At the DFT (PBEsol) level, ScYB₄ (space group P6/mmm) shows a unit-cell volume (6 atoms) of 64.73 Å³ and a volume per atom of 10.79 Å³.
According to r2SCAN+rVV10, C₁₆H₂₂Cl₂N₂O₆PdS₂ (space group P1̄) has a unit-cell volume (Z = 1) of 538.6 Å³.
According to r2SCAN meta-GGA, Al₆CuRu₂ (space group C2/m) has a unit-cell volume (18 atoms) of 248.0 Å³ and a volume per atom of 13.78 Å³.
At the r2SCAN meta-GGA level, rhombohedral elemental bismuth shows a unit-cell volume (hexagonal axes, 6 atoms) of 220.2 Å³ and a volume per atom of 36.71 Å³.
At the HSE06 hybrid DFT level, La2W2O9 (space group P-1) shows a unit-cell volume (26 atoms) of 352.6 Å³ and a volume per atom of 13.56 Å³.
At the DFT (PBEsol) level, CuZnS2 (space group P3m1) shows a unit-cell volume (Z = 1) of 71.92 Å³.
At the optPBE-vdW level, Y₃C₂ (space group C2/m) shows a unit-cell volume of 210.2 Å³ and a number of atoms in the cell of 10.
According to r2SCAN meta-GGA, Pt₂AgCs₃Te₄ (space group C2/m) has a unit-cell volume of 697.2 Å³ and a number of atoms in the cell of 20.
At the r2SCAN meta-GGA level, hexagonal Pd₂Ge shows a unit-cell volume of 135.5 Å³ and a number of atoms in the cell of 9.
At the PBE+D3(BJ) level, AlB₂N₃ (space group Amm2) shows a unit-cell volume (24 atoms) of 261.1 Å³ and a volume per atom of 10.88 Å³.
At the DFT (PBEsol) level, ScCaSi (space group P4/nmm) shows a unit-cell volume (Z = 2) of 144.3 Å³.
According to r2SCAN+rVV10, Sr2CrReO6 (space group I4/m) has a unit-cell volume (Z = 2) of 235.8 Å³.
According to r2SCAN+rVV10, FeMn₃B₂C₂ (space group Pm) has a unit-cell volume of 68.11 Å³, a number of atoms in the cell of 8 and a volume per atom of 8.514 Å³.
At the r2SCAN+rVV10 level, CoTeCl (space group C2/m) shows a unit-cell volume of 257.3 Å³ and a number of formula units Z of 4.
At the PBE0 level, K8Li8Pb7TaF48 (space group C2) shows a unit-cell volume (Z = 2) of 2436 Å³.
At the DFT (PBEsol) level, ordered Sn₀.₅Ge₀.₂₅Si₀.₂₅ (space group Cm) shows a unit-cell volume of 175.4 Å³ and a number of atoms in the cell of 8.
According to r2SCAN+rVV10, Ni₄CaAs₂ (space group P4₂/mnm) has a unit-cell volume (14 atoms) of 193.1 Å³.
According to r2SCAN meta-GGA, ZnZr₃N (space group Cmcm) has a unit-cell volume (20 atoms) of 342.0 Å³ and a volume per atom of 17.10 Å³.
According to r2SCAN meta-GGA, Al₅RhCo₄ (space group P4/mmm) has a unit-cell volume (10 atoms) of 117.6 Å³.
According to r2SCAN meta-GGA, Mn₁₀Ge₃Si₃ (space group P6̄2m) has a unit-cell volume of 212.5 Å³, a number of formula units Z of 1 and a volume per atom of 13.28 Å³.
At the SevenNet-l3i5 (machine-learned potential) level, SnGa₂ZnSr (space group Imm2) shows a unit-cell volume of 234.3 Å³ and a number of formula units Z of 2.
At the r2SCAN meta-GGA level, Fe₃V (space group Pm3̄m) (remark: doubtful) shows a unit-cell volume of 47.92 Å³ and a number of atoms in the cell of 4.
According to r2SCAN+rVV10, SeIBr (space group Cm) has a unit-cell volume of 193.0 Å³, a number of atoms in the cell of 6 and a volume per atom of 32.16 Å³.
At the DFT (PBEsol) level, GaSb₄P₂As₃ (space group Imm2) shows a unit-cell volume of 543.7 Å³ and a number of atoms in the cell of 20.